Simulation summary

According to LDA, Sn2Ge4SiC [Fmm2] (remark: doubtful: the cell and its end members may not have kept one structure) has a mixing enthalpy with respect to Pmm2 SnGe$_{2}$C and Pmm2 SnGe$_{2}$Si of -24.17 meV/atom.